Calculated properties

## AgMg<sub>2</sub>InTe<sub>4</sub> (I-42m), copper-on-indium substitution (CuIn)
the study of a defect (r²SCAN+rVV10, against HSE06's band edges, with one trapped carrier's self-interaction removed) results
defect formation energy for a midgap Fermi level, minimized over the allowed atomic chemical potentials: 0.96 eV

## Hf<sub>2</sub>ZrRh (P4/mmm)
GGA-PBEsol results
B<sub>0</sub>: 136 GPa

## C<sub>9</sub>H<sub>9</sub>N<sub>3</sub>O<sub>6</sub>RbS<sub>2</sub>V (P-1)
r²SCAN+rVV10 results
elastic shear modulus: 5.8 GPa
E-modulus: 15.6 GPa
Poisson's ratio (μ): 0.35
ρ: 2.10 g/cm³
bulk modulus B: 16.4 GPa
A<sub>U</sub>: 2.9

## Cs₂RbK(TeO₃)₂ (P-3m1)
HSE results
calculated band gap: 4.7 eV

## V3O4F2 (Pmn21)
PBEsol+U results
second-order elastic constant C<sub>44</sub>: 163 GPa
second-order elastic constant C<sub>55</sub>: 85.1 GPa
second-order elastic constant C<sub>66</sub>: 81.8 GPa

## CdGaSbS (R3m)
HSE results
calculated smallest direct band-gap energy E<sub>g</sub>,dir: 0.91 eV
calculated band gap including spin-orbit coupling: 0.68 eV
calculated minimum direct band gap with spin-orbit coupling: 0.68 eV

## Ba2CuNi3P8 (P-4m2), -3.6% uniaxial strain along [110], other dimensions held
r²SCAN results
mean NN distance: 2.339 Å
shortest center-to-vertex distance in the Cu coordination polyhedron: 2.261 Å
maximum first-shell bond length around copper: 2.261 Å

## Ag<sub>2</sub>TaBr<sub>8</sub> (P2/m)
r²SCAN+rVV10 results
electronic DOS at the Fermi energy: 0.14 per eV per atom